When a Ru4Si3(001)/SrO(100) stack is calculated with r2SCAN+rVV10 (remark: this method failed a lab check: work of separation), the work of separation is 1.12 J m-2.
We ran r2SCAN+rVV10 on R-3m NaInSe2(11-20) on C2/m MgV2O6(001) and found that its work of separation is 0.55 J m-2, its shortest interatomic distance across the interface is 2.25 Å and its interface dipole is -0.38 eV.
We ran r2SCAN+rVV10 on a CuBSe2(101)/Ca4Sb2O(001) stack and found that its work of separation is 1.04 J m-2, its shortest interatomic distance across the interface is 2.50 Å and its interface dipole is 0.80 eV.
We ran r2SCAN+rVV10 on a RbBr(110)/MgAl2O4(110) stack and found that its work of separation is 0.494 J m-2, its shortest interatomic distance across the interface is 2.56 Å and its interface dipole is -1.14 eV.